| Crystal | Space group | Functional | Result |
|---|---|---|---|
| Na2CoGaO4 | C2/m | PBEsol | cell volume V 156.4 Å³; number of formula units Z 2 |
| CoAuSn4 | P4/mmm, #123 | MACE-MPA-0 (machine-learned potential) | cell volume V (6 atoms) 137.8 Å³ |
| lanthanum indate | R-3c, #167 | PBEsol | volume of the unit cell (hexagonal axes) 418.3 Å³; number of formula units Z 6 |
| LiBaSb | P63/mmc, #194 | PET-OMat-S (machine-learned potential) | unit cell volume 194.3 Å³; number of atoms in the cell 6; volume per atom 32.38 Å³ |
| hcp silver | P63/mmc, #194 | SCC-DFTB (tight binding) | unit cell volume 38.59 Å³; number of atoms in the cell 2 |
| Ti5InC4 | R-3m, #166 | r2SCAN | unit cell volume (hexagonal axes, Z = 3) 362.1 Å³ |
| GaAl2B2P5 | R3m | PBEsol | cell volume V (hexagonal axes, 30 atoms) 500.3 Å³; volume per atom 16.68 Å³ |
| KAu2P2 | I4/mmm, #139 | HSE06 | volume of the unit cell 197.9 Å³; number of formula units Z 2; volume per atom 19.79 Å³ |
| ScAlWO6 | P-31c, #163 | MACE-MPA-0+D3(BJ) (machine-learned potential) | unit-cell volume (18 atoms) 192.7 Å³ |
| In2GaAlS6 | P-6m2, #187 | MACE-MPA-0+D3(BJ) (machine-learned potential) | unit-cell volume 205.9 Å³; number of atoms in the cell 10; volume per atom 20.59 Å³ |
| KYCu2O4 | Amm2, #38 | LDA | unit cell volume (Z = 2) 203.5 Å³; volume per atom 12.72 Å³ |
| Hg3SSeTe | Imm2, #44 | r2SCAN | unit cell volume (Z = 2) 362.6 Å³ |
| ZrTa3Ni2 | Fmm2 | r2SCAN | conventional cell volume (Z = 4) 384.7 Å³ |
| Zr3Sc2Zn | P4/mmm, #123 | vdW-DF3-opt2 | volume of the conventional unit cell 127.3 Å³; number of atoms in the cell 6 |
| La2Mg4CuAg | Amm2 | r2SCAN | conventional cell volume (16 atoms) 390.7 Å³ |
| Cs2PtAs2 | Cmcm, #63 | r2SCAN | unit cell volume 689.2 Å³; number of formula units Z 4; volume per atom 34.46 Å³ |
| RbAgC2 | P4/mmm, #123 | TM | cell volume V 103.7 Å³; number of formula units Z 1; volume per atom 25.93 Å³ |
| Ho2FeAl3 | R-3m, #166 | r2SCAN+rVV10 | volume of the unit cell (hexagonal axes) 338.8 Å³; number of atoms in the cell 18 |
| Sn6Pb2O | P-3m1, #164 | PBEsol | conventional cell volume (Z = 1) 223.1 Å³ |
| Mg2Cd3S3Se2 | R3m, #160 | PBEsol | unit cell volume (hexagonal axes) 755.7 Å³; number of atoms in the cell 30 |
| ScTa4Fe5 | P4/mmm, #123 | r2SCAN | unit-cell volume 145.5 Å³; number of formula units Z 1 |
| FeRhPd2Pt2 | Pmc21 | r2SCAN | unit cell volume (Z = 2) 173.8 Å³ |
| Cs2FeCl4 | I4/mmm, #139 | r2SCAN+U+rVV10 | unit cell volume 428.7 Å³; number of atoms in the cell 14; volume per atom 30.62 Å³ |
| RhAsTe | Pca21, #29 | PET-OMAD-S+D3(BJ) (machine-learned potential) | unit cell volume 226.7 Å³; number of atoms in the cell 12; volume per atom 18.89 Å³ |